DFT results

Compound, Symmetry, Functional, Remark, Magnetic moment per formula unit [μB]
Li2CoMnO4, I-4m2, PBE+U, another spin order may be lower, 7.45
tetragonal MoPaO4, I41md, r²SCAN, -, 0.00
orthorhombic Al2NaGe, Cmcm, r²SCAN, -, 0.00
tetragonal CdBeGe2As4, I-42m, HSE06, -, 0.00